Calculated properties

When Y4Ga3Si (Cm) is calculated with r2SCAN, the density of states within about 0.4 eV of the Fermi energy is 0.633 states/eV per atom, the maximum phonon frequency at Γ (simulation cell) is 286.5 1/cm and the mixing energy relative to YGa and YSi in the Cmcm structure is -13.22 meV/atom.
When RuMn (P4/mmm) is calculated with HSE06 (remark: doubtful: it relaxed to a cell whose proportions differ from the given one's by over 8%), the density of states within about 0.4 eV of the Fermi energy is 0.505 states/eV per atom, the DOS spin polarization near E$_{F}$ is -16.29 %, the arithmetic mean of the Voigt and Reuss shear moduli is 43.28 GPa, the VRH Young's modulus is 117.8 GPa, the highest spin moment of any atom is 4.364 μ_B and the isotropic Poisson ratio (VRH) is 0.361.
We ran MS-B86bl on the Co$_{Sn}^{0}$ defect in Zr$_{6}$CoSn$_{2}$ (P-62m) (27-atom host supercell) and found that its density of states within about 0.4 eV of the Fermi energy is 1.069 states/eV per atom.
When Hf$_{2}$WAl$_{2}$Ga (C2/m) is calculated with r2SCAN, the density of states within about 0.4 eV of the Fermi energy is 0.535 states/eV per atom.
We ran PBEsol on Ca2LaAg2Al7 (R-3m) and found that its density of states within about 0.4 eV of the Fermi energy is 0.411 states/eV per atom.
We ran LDA on Ni3Sb (P63/mmc) and found that its density of states within about 0.4 eV of the Fermi energy is 0.815 states/eV per atom.
We ran r2SCAN on the Va$_{Se}^{0}$ defect (next to 2 Hf and 1 Ti) in a sheet of HfTiVSe$_{6}$ (27-atom host supercell) (remark: doubtful: the average over energy may be far from the value at the Fermi level itself, and can even change the other way) and found that its density of states within about 0.4 eV of the Fermi energy is 0.251 states/eV per atom.
When V$_{10}$Ge$_{7}$ (P-31m) is calculated with LDA, the density of states within about 0.4 eV of the Fermi energy is 0.816 states/eV per atom.
We ran BEEF-vdW on the Cd$_{Mg}$ defect in Ca$_{4}$MgAg$_{5}$ (P4/mmm) (1/4 substitution) and found that its density of states within about 0.4 eV of the Fermi energy is 0.559 states/eV per atom.
We ran HSE06 on Ta$_{2}$NbMo$_{3}$ (P4/mmm) and found that its density of states within about 0.4 eV of the Fermi energy is 0.615 states/eV per atom.
We ran PBEsol on CoPd$_{6}$Sb (P4/mmm) and found that its density of states within about 0.4 eV of the Fermi energy is 1.086 states/eV per atom, its DOS spin polarization near E$_{F}$ is -43.77 % and its highest spin moment of any atom is 2.128 μ_B.
We ran rVV10 on the Ti$_{Nb}$ defect (site 2 of 2) in niobium(IV) selenide (P6$_{3}$/mmc) (25% Ti substitution) and found that its density of states within about 0.4 eV of the Fermi energy is 0.634 states/eV per atom.
When MgSc$_{2}$Zn (Fm-3m) is calculated with r2SCAN, the density of states within about 0.4 eV of the Fermi energy is 0.836 states/eV per atom.
We ran PBEsol on MnFeCo (Cmmm) (m/n superlattice, m = 1, n = 1) (remark: doubtful) and found that its density of states within about 0.4 eV of the Fermi energy is 1.301 states/eV per atom.
We ran PBEsol on TiAuAl2 (P4/mmm) and found that its density of states within about 0.4 eV of the Fermi energy is 0.477 states/eV per atom, its arithmetic mean of the Voigt and Reuss shear moduli is 72.64 GPa, its VRH Young's modulus is 185.0 GPa, its single-crystal elastic constant C11 is 222.5 GPa, its single-crystal elastic constant C12 is 100.4 GPa and its single-crystal elastic constant C13 is 94.01 GPa.
We ran AM05 on Rh5Fe (P4/mmm) and found that its density of states within about 0.4 eV of the Fermi energy is 1.352 states/eV per atom and its highest spin moment of any atom is 2.447 μ_B.
We ran LDA on WRuIr$_{2}$O$_{8}$ (Cmm2) (+3% strain along [100], no Poisson relaxation) and found that its density of states within about 0.4 eV of the Fermi energy is 0.533 states/eV per atom.
When a neutral Ti vacancy in TiNbW4N6 (Pmm2) (48-atom cell) is calculated with PBEsol, the density of states within about 0.4 eV of the Fermi energy is 0.364 states/eV per atom.
When the Sb$_{S}$ defect in Nb$_{2}$W$_{2}$STe$_{7}$ (P3m1) (1/4 substitution) is calculated with vdW-DF2, the density of states within about 0.4 eV of the Fermi energy is 0.536 states/eV per atom.
When the Co$_{Ni}$ defect in TbNiBC (P4/nmm) (1/8 substitution) is calculated with PBEsol, the density of states within about 0.4 eV of the Fermi energy is 1.581 states/eV per atom, the DOS spin polarization near E$_{F}$ is -84.31 %, the net spin magnetic moment per cell is 49.32 μ_B and the highest spin moment of any atom is 5.993 μ_B.
We ran AM05 on Ru$_{2}$CuAl$_{3}$ (P4/nmm) and found that its density of states within about 0.4 eV of the Fermi energy is 0.348 states/eV per atom.
We ran r2SCAN on the In$_{i}^{0}$ defect in diindium sulfide (R-3m) (24-atom host supercell) and found that its density of states within about 0.4 eV of the Fermi energy is 0.293 states/eV per atom.
We ran r2SCAN+D3(BJ) on C8H7Cl4N2O2 (P21/m) (at 1.5 GPa) and found that its density of states within about 0.4 eV of the Fermi energy is 0.046 states/eV per atom.
We ran PBEsol on the v$_{Au}^{0}$ defect (site 2 of 2) in CrAu$_{3}$ (I4/mmm) (32-atom host supercell) and found that its density of states within about 0.4 eV of the Fermi energy is 0.370 states/eV per atom, its net spin magnetic moment per cell is 0.000 μ_B and its highest spin moment of any atom is 3.642 μ_B.
We ran PBEsol on BaSr$_{3}$Sc$_{2}$O$_{6}$ (C2) and found that its density of states within about 0.4 eV of the Fermi energy is 0.273 states/eV per atom.
When the In$_{Ga}^{0}$ defect in Ba$_{3}$In$_{3}$Ga$_{2}$ (P6$_{3}$/mmc) (32-atom host supercell) is calculated with optPBE-vdW, the density of states within about 0.4 eV of the Fermi energy is 0.550 states/eV per atom.
We ran r2SCAN on Sr$_{2}$Mg$_{2}$GaSn (P2$_{1}$/m) and found that its density of states within about 0.4 eV of the Fermi energy is 0.418 states/eV per atom.
When Lu$_{6}$Se$_{5}$ (C2/m) (lattice parameters set to Sc$_{6}$Se$_{5}$ values) is calculated with HSE06, the density of states within about 0.4 eV of the Fermi energy is 0.408 states/eV per atom.
When Pt$_{5}$Cu$_{2}$Al$_{7}$ (Cmmm) (under biaxial strain of -1.6% in the (001) plane) is calculated with SOGGA, the density of states within about 0.4 eV of the Fermi energy is 0.244 states/eV per atom and the mean biaxial stress (tension positive) is -2.856 GPa.
We ran SCAN+rVV10 on the Ag$_{Ru}$ defect (site 2 of 3) in Y$_{4}$Ru$_{3}$Rh (P4/mmm) (1/12 substitution) and found that its density of states within about 0.4 eV of the Fermi energy is 0.568 states/eV per atom.
We ran LDA on Ir5Rh2Co7 (P3m1) and found that its density of states within about 0.4 eV of the Fermi energy is 1.222 states/eV per atom, its DOS spin polarization near E$_{F}$ is -10.41 % and its highest spin moment of any atom is 1.829 μ_B.
When Pt6GeSi2 (Cmcm) is calculated with AM05, the density of states within about 0.4 eV of the Fermi energy is 0.275 states/eV per atom.